Calculations on the 99Ru Mössbauer spectrum of CaLa3Ru in Pm-3m with r2SCAN yield an isomer shift against Ru metal (Ru) of 0.27 mm/s and a quadrupole coupling (Ru) of 0.00 mm/s.